Computed values

[r2SCAN meta-GGA] SrAl2Ge2 (space group P-3m1, trigonal): compressive thermal stress along a per unit temperature rise in a fixed cell at 300 K = 2.1 MPa/K, ∂Pb/∂T at constant strain at 300 K = 2.1 MPa/K, ∂Pc/∂T at constant strain at 300 K = 2.2 MPa/K
[r2SCAN meta-GGA] MnRhAs (space group P-62m, hexagonal): compressive thermal stress along a per unit temperature rise in a fixed cell at 300 K = 5.8 MPa/K, ∂Pb/∂T at constant strain at 300 K = 5.8 MPa/K, ∂Pc/∂T at constant strain at 300 K = 5.8 MPa/K